Within r2SCAN+rVV10, BaLu2Se4 (Pnma) is found to have an average net Bader charge per Ba atom of 1.45 e, an average net Bader charge per Lu atom of 1.93 e and an average net Bader charge per Se atom of -1.33 e.